r2SCAN+rVV10 gives a-ZrO2–TiO2–Ta2O5–Lu2O3 (52.3 mol% ZrO2, 31.4 mol% TiO2, 12.2 mol% Ta2O5, 4.1 mol% Lu2O3) (remark: a learned potential made the glass) a mean Born charge (Lu) of 4.14 e, a mean Born charge (O) of -2.58 e, a mean Born charge (Ta) of 6.12 e, a mean Born charge (Ti) of 4.94 e and a mean Born charge (Zr) of 5.43 e.

r2SCAN+rVV10 predicts that a-In2O3–HfO2–SnO2 (41.8 mol% In2O3, 42.6 mol% HfO2, 15.6 mol% SnO2) (remark: a learned potential made the glass) has a mean Born charge (Hf) of 4.86 e, a mean Born charge (In) of 3.35 e, a mean Born charge (O) of -2.27 e and a mean Born charge (Sn) of 4.04 e.

r2SCAN+rVV10 predicts that a-Te50S30Si20 (remark: a learned potential made the glass) has a mean Born charge (S) of -1.53 e, a mean Born charge (Si) of 2.53 e and a mean Born charge (Te) of -0.09 e.

r2SCAN+rVV10 predicts that melt-quenched amorphous HfAlON (31.6 at.% Hf, 7.9 at.% Al, 31.5 at.% O and 29 at.% N) (remark: a learned potential made the glass) has a mean Born charge (Al) of 2.92 e, a mean Born charge (Hf) of 4.82 e, a mean Born charge (N) of -3.19 e and a mean Born charge (O) of -2.63 e.

r2SCAN+rVV10 predicts that a-Al0.37Si0.34B0.29O1.13N0.36 (remark: a learned potential made the glass) has a mean Born charge (Al) of 2.80 e, a mean Born charge (B) of 2.10 e, a mean Born charge (N) of -2.05 e, a mean Born charge (O) of -1.75 e and a mean Born charge (Si) of 3.16 e.

r2SCAN+rVV10 gives a-ZrO2–TiO2–Bi2O3 (69.5 mol% ZrO2, 23.5 mol% TiO2, 7 mol% Bi2O3) (remark: a learned potential made the glass) a mean Born charge (Bi) of 4.50 e, a mean Born charge (O) of -2.64 e, a mean Born charge (Ti) of 4.80 e and a mean Born charge (Zr) of 5.32 e.

r2SCAN+rVV10 predicts that a-SiO2–B2O3 (94.7 mol% SiO2, 5.3 mol% B2O3) (remark: a learned potential made the glass) has a mean Born charge (B) of 2.17 e, a mean Born charge (O) of -1.57 e and a mean Born charge (Si) of 3.17 e.

r2SCAN+rVV10 predicts that a-Ta2O5–ZrO2 (69.5 mol% Ta2O5, 30.5 mol% ZrO2) (remark: a learned potential made the glass) has a mean Born charge (O) of -2.50 e, a mean Born charge (Ta) of 6.12 e and a mean Born charge (Zr) of 5.57 e.

r2SCAN+rVV10 gives amorphous Sb5S73Te22 (remark: a learned potential made the glass) a mean Born charge (S) of -0.53 e, a mean Born charge (Sb) of 2.82 e and a mean Born charge (Te) of 1.15 e.

r2SCAN+rVV10 predicts that a-Ge30Te22Se48 (at.%) (remark: a learned potential made the glass) has a mean Born charge (Ge) of 2.33 e, a mean Born charge (Se) of -1.41 e and a mean Born charge (Te) of -0.14 e.

r2SCAN+rVV10 predicts that a-TiO2–Nb2O5 (81 mol% TiO2, 19 mol% Nb2O5) (remark: a learned potential made the glass) has a mean Born charge (Nb) of 6.36 e, a mean Born charge (O) of -2.64 e and a mean Born charge (Ti) of 5.34 e.

r2SCAN+rVV10 gives a-Al2O3–SiO2–K2O–B2O3 (22 mol% Al2O3, 42.5 mol% SiO2, 19.7 mol% K2O, 15.7 mol% B2O3) (remark: a learned potential made the glass) a mean Born charge (Al) of 2.58 e, a mean Born charge (B) of 2.01 e, a mean Born charge (K) of 1.18 e, a mean Born charge (O) of -1.61 e and a mean Born charge (Si) of 3.00 e.

r2SCAN+rVV10 predicts that amorphous Si54B21Al16Y9 oxynitride with 47% N (remark: a learned potential made the glass) has a mean Born charge (Al) of 2.81 e, a mean Born charge (B) of 2.05 e, a mean Born charge (N) of -2.22 e, a mean Born charge (O) of -1.92 e, a mean Born charge (Si) of 3.22 e and a mean Born charge (Y) of 3.62 e.